First-principles data

Calculations on Bi2SbTe3 (space group P-3m1) with r²SCAN+rVV10 yield a minimum Sb–Sb interatomic distance of 2.94 Å and a nearest-neighbour bond length d(Bi–Te) of 3.06 Å.

With r²SCAN+U, we obtain for CaNiSiO4·H2O (space group Cc) a nearest-neighbour bond length d(H–O) of 0.99 Å, a nearest-neighbour bond length d(Si–O) of 1.62 Å, a nearest-neighbour bond length d(Ni–O) of 1.95 Å and a nearest-neighbour bond length d(Ca–O) of 2.34 Å.

With DFT-r2SCAN, we obtain for zinc difluoride (ZnF2) (space group P4_2/nmc, #137) a nearest-neighbour bond length d(Zn–F) of 1.96 Å.

With DFT-r2SCAN, we obtain for MgTiRhIn (space group P4mm) a nearest-neighbour bond length d(Ti–Rh) of 2.60 Å, a nearest-neighbour bond length d(Mg–Rh) of 2.77 Å and a nearest-neighbour bond length d(Ti–In) of 3.00 Å.

With r²SCAN+U, we obtain for the iron vanadium oxide Fe6V12O35 (space group P1, #1) a nearest-neighbour bond length d(V–O) of 1.64 Å and a nearest-neighbour bond length d(Fe–O) of 1.92 Å.

Calculations on Cl4I2Zn3 (space group P-4m2, #115) with r²SCAN+rVV10 yield a nearest-neighbour bond length d(Zn–Cl) of 2.30 Å and a nearest-neighbour bond length d(Zn–I) of 2.58 Å.

Calculations on C16H12CoO6 (space group P2_1/c, #14) with r²SCAN+rVV10 yield a nearest-neighbour bond length d(H–C) of 1.08 Å, a nearest-neighbour bond length d(C–O) of 1.26 Å, a minimum C–C interatomic distance of 1.39 Å and a nearest-neighbour bond length d(Co–O) of 2.01 Å.

With DFT-r2SCAN, we obtain for ZrPtZn (space group Pnma) a nearest-neighbour bond length d(Pt–Zn) of 2.57 Å and a nearest-neighbour bond length d(Zr–Pt) of 2.68 Å.

Calculations on Rb2InNpCl6 (space group P21/c) with r²SCAN+U yield a nearest-neighbour bond length d(Np–Cl) of 2.75 Å, a nearest-neighbour bond length d(In–Cl) of 3.12 Å and a nearest-neighbour bond length d(Rb–Cl) of 3.28 Å.

Calculations on NO2Sc8 (space group P-3m1, #164) with DFT-r2SCAN yield a nearest-neighbour bond length d(Sc–O) of 2.05 Å and a nearest-neighbour bond length d(Sc–N) of 2.24 Å.

Calculations on C2CaCsO6 (space group C2/c, #15) with DFT-r2SCAN yield a nearest-neighbour bond length d(C–O) of 1.27 Å, a nearest-neighbour bond length d(Ca–O) of 2.33 Å and a nearest-neighbour bond length d(Cs–O) of 3.08 Å.

With DFT-r2SCAN, we obtain for CaClCuO3Sm (space group P4/nmm, #129) a nearest-neighbour bond length d(Cu–O) of 1.94 Å, a nearest-neighbour bond length d(Sm–O) of 2.29 Å, a nearest-neighbour bond length d(Ca–O) of 2.47 Å and a nearest-neighbour bond length d(Cu–Cl) of 2.72 Å.

Calculations on intermetallic Mg3MnRh3 (space group R-3m, #166) with DFT-r2SCAN yield a nearest-neighbour bond length d(Mg–Rh) of 2.64 Å and a nearest-neighbour bond length d(Mn–Rh) of 2.64 Å.

Calculations on the lanthanum yttrium arsenide LaY3As4 (space group Cmmm, #65) with r²SCAN+rVV10 yield a nearest-neighbour bond length d(Y–As) of 2.90 Å and a nearest-neighbour bond length d(La–As) of 3.00 Å.

With DFT-r2SCAN, we obtain for intermetallic SrY2Sn2 (space group P4/mbm, #127) a minimum Sn–Sn interatomic distance of 2.88 Å, a nearest-neighbour bond length d(Y–Sn) of 3.26 Å and a nearest-neighbour bond length d(Sr–Sn) of 3.29 Å.

Calculations on the indium tungsten oxide In2WO6 (space group P2_12_12_1, #19) with DFT-r2SCAN yield a nearest-neighbour bond length d(W–O) of 1.88 Å and a nearest-neighbour bond length d(In–O) of 2.08 Å.

With r²SCAN+rVV10, we obtain for the barium silver bismuth arsenide BaAg2BiAs (space group P4/nmm, #129) a nearest-neighbour bond length d(Ag–As) of 2.55 Å, a nearest-neighbour bond length d(Ag–Bi) of 2.98 Å and a nearest-neighbour bond length d(Ba–Ag) of 3.48 Å.

Calculations on C12H16CdN2O10 (space group P-1, #2) with r²SCAN+rVV10 yield a nearest-neighbour bond length d(H–O) of 0.97 Å, a nearest-neighbour bond length d(H–C) of 1.08 Å, a nearest-neighbour bond length d(C–O) of 1.25 Å, a nearest-neighbour bond length d(N–C) of 1.33 Å, a minimum C–C interatomic distance of 1.39 Å and a nearest-neighbour bond length d(N–Cd) of 2.29 Å.

Calculations on the cadmium chromium protactinium oxide Cd4CrPaO8 (space group R3m, #160) with r²SCAN+U yield a nearest-neighbour bond length d(Cr–O) of 1.96 Å, a nearest-neighbour bond length d(Pa–O) of 2.06 Å and a nearest-neighbour bond length d(Cd–O) of 2.14 Å.

With r²SCAN+rVV10, we obtain for platinum tetrafluoride (PtF4) (space group Cmce, #64) a nearest-neighbour bond length d(Pt–F) of 1.91 Å.

With DFT-r2SCAN, we obtain for Hf2MnFe3 (space group R-3m) a minimum Fe–Fe interatomic distance of 2.48 Å, a nearest-neighbour bond length d(Mn–Fe) of 2.51 Å and a nearest-neighbour bond length d(Hf–Mn) of 2.91 Å.

Calculations on intermetallic CaAg11Al (space group C2/m, #12) with DFT-r2SCAN yield a nearest-neighbour bond length d(Ag–Al) of 2.66 Å, a minimum Ag–Ag interatomic distance of 2.70 Å and a nearest-neighbour bond length d(Ca–Ag) of 3.34 Å.

Calculations on the radium uranium titanium oxide Ra2UTiO6 (space group I4/mmm, #139) with r²SCAN+U yield a nearest-neighbour bond length d(Ti–O) of 2.00 Å, a nearest-neighbour bond length d(U–O) of 2.14 Å and a nearest-neighbour bond length d(Ra–O) of 3.01 Å.

With r²SCAN+U, we obtain for AlCr2O7Sr2Y (space group Ima2, #46) a nearest-neighbour bond length d(Al–O) of 1.75 Å, a nearest-neighbour bond length d(Cr–O) of 1.97 Å, a nearest-neighbour bond length d(Y–O) of 2.30 Å and a nearest-neighbour bond length d(Sr–O) of 2.44 Å.

Calculations on Sr2Au6Ge3 (space group P-62m) with DFT-r2SCAN yield a nearest-neighbour bond length d(Au–Ge) of 2.53 Å and a nearest-neighbour bond length d(Sr–Au) of 3.22 Å.

With DFT-r2SCAN, we obtain for the ytterbium platinum hydride YbPtH4 (space group Cmcm, #63) a nearest-neighbour bond length d(Pt–H) of 1.72 Å and a nearest-neighbour bond length d(Yb–H) of 2.33 Å.

Calculations on intermetallic Mg6Pd5Sn (space group Immm, #71) with DFT-r2SCAN yield a nearest-neighbour bond length d(Mg–Pd) of 2.69 Å and a nearest-neighbour bond length d(Mg–Sn) of 2.90 Å.

Calculations on LiSc2Br6 (space group C2/c) with r²SCAN+rVV10 yield a nearest-neighbour bond length d(Sc–Br) of 2.60 Å and a nearest-neighbour bond length d(Li–Br) of 2.68 Å.

With r²SCAN+U, we obtain for the rubidium neptunium bromide Rb2NpBr6 (space group P4/mnc, #128) a nearest-neighbour bond length d(Np–Br) of 2.76 Å and a nearest-neighbour bond length d(Rb–Br) of 3.58 Å.

With DFT-r2SCAN, we obtain for Ba2Sr2Y2Cu6O13 (space group Fmm2) a nearest-neighbour bond length d(Cu–O) of 1.80 Å, a nearest-neighbour bond length d(Y–O) of 2.35 Å, a nearest-neighbour bond length d(Sr–O) of 2.61 Å and a nearest-neighbour bond length d(Ba–O) of 2.70 Å.

With r²SCAN+rVV10, we obtain for intermetallic Am2Bi (space group I4/mmm, #139) a nearest-neighbour bond length d(Am–Bi) of 3.27 Å and a minimum Am–Am interatomic distance of 3.33 Å.

Calculations on K2Na2CeO4 (space group C2/m) with DFT-r2SCAN yield a nearest-neighbour bond length d(Ce–O) of 2.21 Å, a nearest-neighbour bond length d(Na–O) of 2.28 Å and a nearest-neighbour bond length d(K–O) of 2.66 Å.